Simulation summary

formula & space group & functional & result \\
\hline
Cu$_3$Ir$_3$S$_8$ & R$\bar{3}$m, rhombohedral & DFT (r2SCAN) & ΔE$_{hull}$ 44 meV/atom; cohesive energy (E$_{coh}$) 4.47 eV per atom; density of states at the Fermi level 0.62 per eV per atom; unenhanced Sommerfeld coefficient γ 20.4 mJ/(mol K²); density 7.16 g cm⁻³; E$_{form}$ (SOC) -0.422 eV per atom \\
BaLa$_2$MgRu & P4/mmm, tetragonal & DFT (r2SCAN) & ΔE$_{hull}$ 65 meV/atom; cohesive energy (E$_{coh}$) 3.74 eV per atom; density of states at the Fermi level 0.70 per eV per atom; unenhanced Sommerfeld coefficient γ 8.30 mJ/(mol K²); density 5.31 g cm⁻³ \\
As$_2$CaCo$_3$ & C2/m, monoclinic & DFT (r2SCAN) & ΔE$_{hull}$ 82 meV/atom; cohesive energy (E$_{coh}$) 4.08 eV per atom; density of states at the Fermi level 0.49 per eV per atom; unenhanced Sommerfeld coefficient γ 6.96 mJ/(mol K²); density 6.51 g cm⁻³ \\
Ni$_5$Sr$_2$Zn$_5$ & Pmmm, orthorhombic & DFT (r2SCAN) & ΔE$_{hull}$ 35 meV/atom; cohesive energy (E$_{coh}$) 3.05 eV per atom; density of states at the Fermi level 0.44 per eV per atom; unenhanced Sommerfeld coefficient γ 12.4 mJ/(mol K²); density 6.99 g cm⁻³ \\